## Ca2LaRuO6 (space group R-3, rhombohedral)
RPBE results
remark: not the ground state
unit cell volume (hexagonal axes, 30 atoms): 442.1 Å³
volume per atom: 14.74 Å³